Ruddlesden-Popper F7K3Zn2, potassium interstitial (K_i)
functional: r2SCAN with HSE06 band edges
(1+/0) level relative to the valence band maximum: 6.50 eV
(1+/0) level's depth below the conduction band minimum: 0.13 eV

As2La (P2_1/c), sulfur incorporated on the arsenic sublattice (S_As), site 4e at 0.46 0.15 0.67
functional: r2SCAN+rVV10 with HSE06 band edges
remark: further charges may be stable
(1+/1-) level relative to the valence band maximum: 0.06 eV
(1+/1-) level's depth below the conduction band minimum: 0.34 eV

N3Sr2Ta (C2/c), nitrogen interstitial (N_i)
functional: r2SCAN with HSE06 band edges
remark: further charges may be stable
(1+/0) level relative to the valence band maximum: 1.01 eV
(1+/0) level's depth below the conduction band minimum: 2.50 eV
(0/1-) level relative to the valence band maximum: 2.20 eV
(0/1-) level's depth below the conduction band minimum: 1.31 eV

MgSSeZn (P3m1), interstitial hydrogen (H_i)
functional: DFT-HSE06
(1+/1-) level relative to the valence band maximum: 1.99 eV
(1+/1-) level's depth below the conduction band minimum: 0.86 eV

Al2MgO6Ti (R3), lithium incorporated on the magnesium sublattice (Li_Mg)
functional: DD-RSH-CAM
remark: further charges may be stable
(0/1-) level relative to the valence band maximum: 1.97 eV
(0/1-) level's depth below the conduction band minimum: 5.09 eV

zinc-blende GaN (F-43m), Sn on Ga's site
functional: DFT-HSE06
remark: further charges may be stable
(1+/0) level relative to the valence band maximum: 2.98 eV
(1+/0) level's depth below the conduction band minimum: 0.03 eV

AgZn2InTe4 (I-42m), Sn on In's site
functional: DFT-HSE06
(1+/0) level relative to the valence band maximum: 1.13 eV
(1+/0) level's depth below the conduction band minimum: 0.40 eV
(0/1-) level relative to the valence band maximum: 1.42 eV
(0/1-) level's depth below the conduction band minimum: 0.11 eV

delafossite CuGaO2 (R-3m), interstitial H
functional: DFT-HSE06
(1+/0) level relative to the valence band maximum: 0.69 eV
(1+/0) level's depth below the conduction band minimum: 1.76 eV
(0/1-) level relative to the valence band maximum: 2.18 eV
(0/1-) level's depth below the conduction band minimum: 0.27 eV

BaMgAsF (P4/nmm), interstitial H
functional: r2SCAN with HSE06 band edges
(1+/1-) level relative to the valence band maximum: 1.25 eV
(1+/1-) level's depth below the conduction band minimum: 0.95 eV

O3SiSr (P-1), chlorine incorporated on the oxygen sublattice (Cl_O), site 2i at 0.13 0.6 0.06
functional: DFT-HSE06
(1+/1-) level relative to the valence band maximum: 4.96 eV
(1+/1-) level's depth below the conduction band minimum: 1.23 eV

AgBaFTe (P4/nmm), fluorine antisite on the tellurium site (F_Te)
functional: DFT-HSE06
remark: further charges may be stable
(1+/1-) level relative to the valence band maximum: 0.97 eV
(1+/1-) level's depth below the conduction band minimum: 1.55 eV

Cd7Te8Zn (F-43m), lithium incorporated on the zinc sublattice (Li_Zn)
functional: DFT-HSE06
(0/1-) level relative to the valence band maximum: 0.08 eV
(0/1-) level's depth below the conduction band minimum: 1.53 eV